Simulation summary

HfTiIr4Zn2 [P4/mmm], P4/mmm order with 100% unlike pairs
functional: PET-OMat-S (machine-learned potential)
volume per atom: 15.1 Å³/atom

Sr2Al2SiO7 [P2_1], conduction-band electrons
functional: r2SCAN + spin-orbit coupling
absolute Seebeck coefficient S(T = 600 K) at doping level N = 1e+18 cm⁻³: -479 μV K⁻¹
absolute Seebeck coefficient S(T = 600 K) at doping level N = 1e+19 cm⁻³: -284 μV K⁻¹
absolute Seebeck coefficient S(T = 600 K) at doping level N = 1e+20 cm⁻³: -114 μV K⁻¹